InAg$_2$Sr$_2$ (C2/c) by r2SCAN → energy above hull 1 meV/atom, cohesive energy 2.74 eV/atom, states at Fermi level 0.62 per eV per atom, unenhanced Sommerfeld coefficient 7.35 mJ/(mol K²), density 5.93 g/cm³
Ru$_2$YLaSi$_2$ (P4mm) by r2SCAN → energy above hull 11 meV/atom, cohesive energy 5.85 eV/atom, states at Fermi level 0.74 per eV per atom, unenhanced Sommerfeld coefficient 10.44 mJ/(mol K²), density 6.58 g/cm³
Rh$_4$Sr$_3$Si$_4$ (Immm) by r2SCAN → energy above hull 85 meV/atom, cohesive energy 4.99 eV/atom, states at Fermi level 0.33 per eV per atom, unenhanced Sommerfeld coefficient 8.5 mJ/(mol K²), density 5.97 g/cm³
Sn$_4$Ni$_4$Sr$_3$ (Immm) by r2SCAN → energy above hull 92 meV/atom, cohesive energy 3.76 eV/atom, states at Fermi level 0.66 per eV per atom, unenhanced Sommerfeld coefficient 17.2 mJ/(mol K²), density 6.21 g/cm³, formation energy with spin-orbit coupling -0.392 eV/atom
AgAu2 (Pnma) by r2SCAN → energy above hull 1 meV/atom, cohesive energy 3.30 eV/atom, states at Fermi level 0.25 per eV per atom, unenhanced Sommerfeld coefficient 1.80 mJ/(mol K²), density 15.93 g/cm³, formation energy with spin-orbit coupling -0.062 eV/atom
Zn$_6$AuIrBa$_2$ (Fm$\bar{3}$m) by r2SCAN → energy above hull 57 meV/atom, cohesive energy 2.70 eV/atom, states at Fermi level 0.33 per eV per atom, unenhanced Sommerfeld coefficient 7.7 mJ/(mol K²), density 7.42 g/cm³, formation energy with spin-orbit coupling -0.361 eV/atom
Ti$_6$RhS$_{12}$ (C2/m) by r2SCAN → energy above hull 1 meV/atom, cohesive energy 5.08 eV/atom, states at Fermi level 0.29 per eV per atom, unenhanced Sommerfeld coefficient 13.1 mJ/(mol K²), density 3.71 g/cm³
Mg3Al14O24 (Cm) by r2SCAN → vibrational entropy (50 K) 8 J/(mol K), vibrational entropy (100 K) 49 J/(mol K), vibrational entropy (200 K) 242 J/(mol K), vibrational entropy (298 K) 463 J/(mol K), vibrational entropy (600 K) 1021 J/(mol K), vibrational entropy (1000 K) 1505 J/(mol K)
Nb$_4$Hf$_2$C$_3$P$_3$ (C2/c) by r2SCAN → energy above hull 18 meV/atom, cohesive energy 6.98 eV/atom, states at Fermi level 0.25 per eV per atom, unenhanced Sommerfeld coefficient 7.2 mJ/(mol K²), density 8.43 g/cm³, formation energy with spin-orbit coupling -1.022 eV/atom
SrNi$_2$As$_2$O$_8$ (R$\bar{3}$) by harmonic phonons (r2SCAN+U, with PBEsol+U's Born charges) → ratio of the lowest phonon gap's upper edge to its lower (1 if there is no gap) by r2SCAN+U 1.18, zero-point energy by r2SCAN+U 70.2 meV per atom, vibrational entropy at 298 K by r2SCAN+U 264 J/(mol K), harmonic heat capacity at 298 K by r2SCAN+U 242 J/(mol K)
BiZr$_3$ (I$\bar{4}$) by r2SCAN → energy above hull 0.0 meV/atom, cohesive energy 5.16 eV/atom, states at Fermi level 0.59 per eV per atom, unenhanced Sommerfeld coefficient 5.52 mJ/(mol K²), density 8.30 g/cm³, formation energy with spin-orbit coupling -0.300 eV/atom
RhYAs (P2$_1$/m) by r2SCAN → energy above hull 47 meV/atom, cohesive energy 5.37 eV/atom, states at Fermi level 0.59 per eV per atom, unenhanced Sommerfeld coefficient 4.14 mJ/(mol K²), density 8.01 g/cm³
amorphous Al55Hf24Si21 oxynitride with 28% N by r2SCAN+rVV10 (remark: a learned potential made the glass) → vibrational entropy at 300 K 1.78 k_B per atom, zero-point energy 89.1 meV/atom
Rh$_4$Ni$_2$Sc$_2$P (I4/mmm) by r2SCAN → energy above hull 0.0 meV/atom, cohesive energy 5.52 eV/atom, states at Fermi level 0.63 per eV per atom, unenhanced Sommerfeld coefficient 13.32 mJ/(mol K²), density 8.32 g/cm³
V$_2$Ca$_2$BaO$_8$ (R$\bar{3}$) by r2SCAN → vibrational entropy (50 K) 22 J/(mol K), vibrational entropy (100 K) 75 J/(mol K), vibrational entropy (200 K) 187 J/(mol K), vibrational entropy (298 K) 277 J/(mol K), vibrational entropy (600 K) 469 J/(mol K), vibrational entropy (1000 K) 627 J/(mol K)
MoWVSi$_6$ (Fmm2) by PBEsol+DMFT → electronic heat capacity coefficient γ 8.109 mJ/(mol K²)
Mg$_{24}$Dy$_5$ (I$\bar{4}$3m) by r2SCAN → energy above hull 8 meV/atom, states at Fermi level 0.61 per eV per atom, unenhanced Sommerfeld coefficient 41.8 mJ/(mol K²), density 3.28 g/cm³
InSiO$_3$ (P$\bar{3}$1m) by r2SCAN → isochoric heat capacity (50 K) 11.0 J/(mol K), isochoric heat capacity (100 K) 28.0 J/(mol K), isochoric heat capacity (200 K) 59.5 J/(mol K), isochoric heat capacity (298 K) 82.5 J/(mol K), isochoric heat capacity (600 K) 110.5 J/(mol K), isochoric heat capacity (1000 K) 119.0 J/(mol K)
orthorhombic yttrium nickelate (YNiO3) by PBEsol+DMFT → electronic heat capacity coefficient γ 12.970 mJ/(mol K²)
TiCr2 (Fd-3m) by PBEsol+DMFT → electronic heat capacity coefficient γ 4.590 mJ/(mol K²)
MoPt2-type Pt$_2$V by PBEsol+DMFT → electronic heat capacity coefficient γ 6.282 mJ/(mol K²)
Ta2Nb7 (C2/m) by PBEsol+DMFT → electronic heat capacity coefficient γ 33.633 mJ/(mol K²)
hcp Pb (P63/mmc) by r2SCAN → energy above hull 16 meV/atom, cohesive energy 2.80 eV/atom, states at Fermi level 0.52 per eV per atom, unenhanced Sommerfeld coefficient 1.21 mJ/(mol K²), density 11.12 g/cm³, formation energy with spin-orbit coupling 0.009 eV/atom [measured: Pb (Fm-3m): cohesive energy 2.04 eV per atom (sublimation energy), Sommerfeld coefficient 3 mJ/(mol K²) (from critical-field curve, assuming parabolic law, critical magnetic field), density 11.34 g/cm³ (at STP)]
Ir$_6$MgSi$_4$ (P$\bar{6}$m2) by r2SCAN → energy above hull 9 meV/atom, cohesive energy 6.42 eV/atom, states at Fermi level 0.28 per eV per atom, unenhanced Sommerfeld coefficient 7.2 mJ/(mol K²), density 13.56 g/cm³, formation energy with spin-orbit coupling -0.657 eV/atom